First-principles data

According to PET-OMat-S (machine-learned potential), Pt<sub>2</sub>Ga<sub>2</sub>Al (P-3m1) has a conventional cell volume (Z = 1) of 83.57 Å³.